Calculated properties

compound & space group & functional & perceptual lightness L* & CIELAB a* & b* value & C* (CIELAB color) \\
\hline
La$_{2}$RhPt$_{3}$Zn$_{4}$ & P$\bar{4}$m2, #115 & r2SCAN & 77 & 1 & 1 & 1 \\
Ce2ScB6C3 & P6/mmm & r2SCAN & 78 & -4 & 9 & 10 \\
CuAuGa$_{4}$ & P4/mmm, #123 & r2SCAN & 85 & 1 & -8 & 8 \\
Au$_{3}$Sn$_{2}$Bi & P2$_{1}$/m, #11 & r2SCAN & 92 & 0.00 & 0.00 & 1 \\